{"formula": "GeSb2Se4", "sg": "I-4m2", "xc": "PBE", "unit-cell volume (Z = 2) [Å³]": 373.9}
{"formula": "YCr2O6", "sg": "P-31m", "xc": "r2SCAN+U", "unit-cell volume (Z = 1) [Å³]": 101.5}
{"formula": "V3Fe2SiC3", "sg": "P4/mmm", "xc": "r2SCAN", "unit-cell volume [Å³]": 88.02, "number of formula units Z": 1, "volume per atom [Å³]": 9.780}
{"formula": "LuOI", "sg": "P4/nmm", "xc": "vdW-DF3-opt2", "unit-cell volume (6 atoms) [Å³]": 135.2}
{"formula": "AlNbO4", "sg": "Cmmm", "xc": "r2SCAN", "unit-cell volume (Z = 2) [Å³]": 123.7}
{"formula": "MoAl5", "sg": "P6322", "xc": "EAM (force field)", "unit-cell volume (Z = 2) [Å³]": 204.5}
{"formula": "Pd2Ga", "sg": "C2/m", "xc": "HISS", "unit-cell volume (12 atoms) [Å³]": 176.2}
{"formula": "CaPdMn", "sg": "Imma", "xc": "PBEsol", "remark": "not the ground state", "unit-cell volume [Å³]": 221.6, "number of formula units Z": 4}
{"formula": "Na11Zr24N36", "sg": "Pmmm", "xc": "r2SCAN", "unit-cell volume [Å³]": 883.2, "number of atoms in the cell": 71}
{"formula": "MgZn5Se6", "sg": "P-62m", "xc": "r2SCAN", "unit-cell volume [Å³]": 277.6, "number of atoms in the cell": 12}
{"formula": "Sr2AgGe2", "sg": "C2/m", "xc": "PBEsol", "unit-cell volume [Å³]": 504.9, "number of formula units Z": 4}
{"formula": "Lu8CoGe3O20", "sg": "P1", "xc": "r2SCAN", "unit-cell volume [Å³]": 428.2, "number of atoms in the cell": 32}
{"formula": "Co2Ag3Cu11", "sg": "P3m1", "xc": "EAM (force field)", "unit-cell volume (16 atoms) [Å³]": 208.5}
{"formula": "Ta5Ru", "sg": "C2/m", "xc": "PBEsol", "unit-cell volume (12 atoms) [Å³]": 202.2}
{"formula": "cubic SrRuO3", "sg": "Pm-3m", "xc": "MACE-MPA-0 (machine-learned potential)", "unit-cell volume [Å³]": 63.10, "number of atoms in the cell": 5}
{"formula": "SrSnSb", "sg": "R3", "xc": "PET-OMAD-S (machine-learned potential)", "unit-cell volume (hexagonal axes) [Å³]": 1242, "number of formula units Z": 12}